HSE06 hybrid DFT predicts that β-ZrMo<sub>2</sub>O<sub>8</sub> (001) (outermost layer O, subsurface O and O, from the bulk band edges) has a VBM depth below vacuum of 9.16 eV.
r2SCAN+rVV10 predicts that a two-dimensional crystal of ZrSSe (remark: doubtful) has a VBM depth below vacuum of 6.82 eV.
r2SCAN meta-GGA predicts that Ag<sub>2</sub>CdZn<sub>3</sub>Ga<sub>2</sub>S<sub>8</sub> (010) (#1) (outermost layer AgS, subsurface GaS, from the bulk band edges) has a VBM depth below vacuum of 6.30 eV.
HSE06 hybrid DFT predicts that Ba<sub>3</sub>SnP<sub>3</sub> (001) (#14) (outermost layer Ba, subsurface Ba and Sn, from the bulk band edges) has a VBM depth below vacuum of 2.84 eV.
r2SCAN meta-GGA gives AlPSe<sub>2</sub>S<sub>2</sub> (20-1) (#5) a VBM depth below vacuum of 6.26 eV.
r2SCAN meta-GGA gives Cd<sub>2</sub>GeSiP<sub>4</sub> (110) (#82) (outermost layer P, subsurface CdGe, from the bulk band edges) a VBM depth below vacuum of 5.46 eV.
HSE06 hybrid DFT predicts that Zn<sub>2</sub>GaO<sub>2</sub>N (110) (#36) (outermost layer ZnO, subsurface ZnO, from the bulk band edges) has a VBM depth below vacuum of 6.60 eV.
r2SCAN meta-GGA gives NiRhBO<sub>5</sub> (110) (#9) (outermost layer Ni, subsurface O, from the bulk band edges) a VBM depth below vacuum of 6.82 eV.